We ran r2SCAN on CeCuSe2 in P21/c and found that its E above hull is 0.0 meV per atom, its cohesive energy is 4.71 eV/atom and its density is 6.57 g/cm3.

When C6H7NO5 in P-1 is calculated with r²SCAN+rVV10, the E above hull is 173 meV per atom, the cohesive energy is 4.91 eV/atom and the density is 1.75 g/cm3.